{"compound": "TbNi2P2", "space_group": "I4/mmm", "method": "r²SCAN", "electric field gradient Vzz at Ni [×10²¹ V/m²]": 1.28, "asymmetry parameter of the electric field gradient at Ni": 0.00, "magnitude of CQ(Ni) [MHz]": 5.00, "maximum nickel nuclear quadrupole resonance (NQR) frequency [MHz]": 2.50, "electric field gradient Vzz at P [×10²¹ V/m²]": 6.45, "asymmetry parameter of the electric field gradient at P": 0.00}
{"compound": "CoTi2S4", "space_group": "Fd-3m", "method": "r²SCAN", "electric field gradient Vzz at Co [×10²¹ V/m²]": 0.00, "electric field gradient Vzz at Ti [×10²¹ V/m²]": -1.47, "asymmetry parameter of the electric field gradient at Ti": 0.00, "magnitude of CQ(Ti) [MHz]": 8.79, "maximum titanium nuclear quadrupole resonance (NQR) frequency [MHz]": 1.88, "electric field gradient Vzz at S [×10²¹ V/m²]": 1.91}
{"compound": "ScFe6Al6", "space_group": "Immm", "method": "r²SCAN", "electric field gradient Vzz at Sc [×10²¹ V/m²]": -0.99, "asymmetry parameter of the electric field gradient at Sc": 0.47, "magnitude of CQ(Sc) [MHz]": 5.28, "maximum scandium nuclear quadrupole resonance (NQR) frequency [MHz]": 1.11}
{"compound": "FrTcF6", "space_group": "R-3m", "method": "r²SCAN", "electric field gradient Vzz at F [×10²¹ V/m²]": 9.62, "asymmetry parameter of the electric field gradient at F": 0.66}
{"compound": "Rb3NaFe2Cl8", "space_group": "C2/m", "method": "r2SCAN+U+rVV10", "electric field gradient Vzz at Na [×10²¹ V/m²]": -0.34, "asymmetry parameter of the electric field gradient at Na": 0.29, "magnitude of CQ(Na) [MHz]": 0.859, "maximum sodium nuclear quadrupole resonance (NQR) frequency [MHz]": 0.435, "electric field gradient Vzz at Fe [×10²¹ V/m²]": 17.4, "asymmetry parameter of the electric field gradient at Fe": 0.06}
{"compound": "C15H18NOP", "space_group": "P2_1", "method": "r2SCAN+rVV10", "electric field gradient Vzz at N [×10²¹ V/m²]": -9.89, "asymmetry parameter of the electric field gradient at N": 0.12, "magnitude of CQ(N) [MHz]": 4.89, "maximum nitrogen nuclear quadrupole resonance (NQR) frequency [MHz]": 3.81}
{"compound": "CaLa4Ru", "space_group": "P2_1/m", "method": "r²SCAN", "electric field gradient Vzz at Ru [×10²¹ V/m²]": -6.19, "asymmetry parameter of the electric field gradient at Ru": 0.88, "magnitude of CQ(Ru) [MHz]": 68.8, "maximum ruthenium nuclear quadrupole resonance (NQR) frequency [MHz]": 18.6}
{"compound": "Sr3Ga2Al", "space_group": "P2_1/c", "method": "r²SCAN", "electric field gradient Vzz at Al [×10²¹ V/m²]": 1.57, "asymmetry parameter of the electric field gradient at Al": 0.45, "magnitude of CQ(Al) [MHz]": 5.55, "maximum aluminum nuclear quadrupole resonance (NQR) frequency [MHz]": 1.61}
{"compound": "Ca4NiCo3Si8O24", "space_group": "P1", "method": "r2SCAN+U", "electric field gradient Vzz at Ni [×10²¹ V/m²]": -0.83, "asymmetry parameter of the electric field gradient at Ni": 0.65, "magnitude of CQ(Ni) [MHz]": 3.24, "maximum nickel nuclear quadrupole resonance (NQR) frequency [MHz]": 1.73}
{"compound": "SrAg2Ga2", "space_group": "I4/mmm", "method": "r²SCAN", "electric field gradient Vzz at Sr [×10²¹ V/m²]": 2.58, "asymmetry parameter of the electric field gradient at Sr": 0.00, "magnitude of CQ(Sr) [MHz]": 19.1, "maximum strontium nuclear quadrupole resonance (NQR) frequency [MHz]": 3.18, "electric field gradient Vzz at Ag [×10²¹ V/m²]": -0.56, "asymmetry parameter of the electric field gradient at Ag": 0.00}
{"compound": "potassium yttrium sulfate", "space_group": "P-3", "method": "r²SCAN", "electric field gradient Vzz at K [×10²¹ V/m²]": 0.98, "asymmetry parameter of the electric field gradient at K": 0.00, "magnitude of CQ(K) [MHz]": 1.43, "maximum potassium nuclear quadrupole resonance (NQR) frequency [MHz]": 0.713, "electric field gradient Vzz at Y [×10²¹ V/m²]": -4.10, "asymmetry parameter of the electric field gradient at Y": 0.00}
{"compound": "C5H9N2O8Tm", "space_group": "C222_1", "method": "r2SCAN+rVV10", "electric field gradient Vzz at N [×10²¹ V/m²]": -4.97, "asymmetry parameter of the electric field gradient at N": 0.49, "magnitude of CQ(N) [MHz]": 2.46, "maximum nitrogen nuclear quadrupole resonance (NQR) frequency [MHz]": 2.15}
{"compound": "UHSBr", "space_group": "R3m", "method": "r2SCAN+rVV10", "electric field gradient Vzz at H [×10²¹ V/m²]": -0.56, "asymmetry parameter of the electric field gradient at H": 0.00, "magnitude of CQ(H) [MHz]": 0.039, "maximum hydrogen nuclear quadrupole resonance (NQR) frequency [MHz]": 0.029, "electric field gradient Vzz at S [×10²¹ V/m²]": -0.65, "asymmetry parameter of the electric field gradient at S": 0.00}
{"compound": "Li2CaPbF8", "space_group": "I-4", "method": "r²SCAN", "electric field gradient Vzz at Ca [×10²¹ V/m²]": -0.89, "asymmetry parameter of the electric field gradient at Ca": 0.00, "magnitude of CQ(Ca) [MHz]": 0.879, "maximum calcium nuclear quadrupole resonance (NQR) frequency [MHz]": 0.188, "electric field gradient Vzz at Pb [×10²¹ V/m²]": -3.50, "asymmetry parameter of the electric field gradient at Pb": 0.00}
{"compound": "Rb2CdI2Cl2", "space_group": "Ama2", "method": "r2SCAN+rVV10", "electric field gradient Vzz at Cd [×10²¹ V/m²]": 1.42, "asymmetry parameter of the electric field gradient at Cd": 0.07, "electric field gradient Vzz at I [×10²¹ V/m²]": 31.6, "asymmetry parameter of the electric field gradient at I": 0.11, "magnitude of CQ(I) [MHz]": 526, "maximum iodine nuclear quadrupole resonance (NQR) frequency [MHz]": 157}
{"compound": "CeBrCl3", "space_group": "C2/m", "method": "r2SCAN+rVV10", "electric field gradient Vzz at Ce [×10²¹ V/m²]": 10.3, "asymmetry parameter of the electric field gradient at Ce": 0.22, "electric field gradient Vzz at Br [×10²¹ V/m²]": -11.5, "asymmetry parameter of the electric field gradient at Br": 0.62, "magnitude of CQ(Br) [MHz]": 85.6, "maximum bromine nuclear quadrupole resonance (NQR) frequency [MHz]": 45.5}